{"formula": "Sc2V4Zn3C3", "sg": "No. 15", "xc": "r2SCAN meta-GGA", "formation energy [eV per atom]": -0.57}
{"formula": "Nb3S4", "sg": "P63/m", "xc": "r2SCAN meta-GGA", "superconducting temperature at other mu star (0.10) [K]": 9.6, "superconducting temperature at other mu star (0.16) [K]": 5.6}
{"formula": "ZrIrSn", "sg": "No. 189", "xc": "DFT (PBEsol)", "density of states within about 0.2 eV of the Fermi level [states/eV per atom]": 0.181}
{"formula": "Sc3BiAsO", "sg": "No. 11", "xc": "r2SCAN meta-GGA", "mean Bader charge (Sc) [e]": 1.68, "mean Bader charge (Bi) [e]": -1.72, "mean Bader charge (As) [e]": -1.92, "mean Bader charge (O) [e]": -1.40}